DFT results

Crystal & Space group & Method & Result \\
\hline
Ag4SiGeTe6 & Cm & r2SCAN meta-GGA & mass density 5.799 g cm⁻³; mean nearest-neighbour distance 2.625 Å; lattice constant a 7.777 Å; length of lattice vector b 13.16 Å; lattice constant c 7.778 Å; angle β between the conventional lattice vectors a and c 111.0 ° \\
orthorhombic B4 Co1 Gd2 Ir1 & Pmn21 & r2SCAN+rVV10 & mass density 10.38 g cm⁻³; formation energy with respect to competing phases 47 meV/atom; cohesive energy of the solid 6.40 eV/atom \\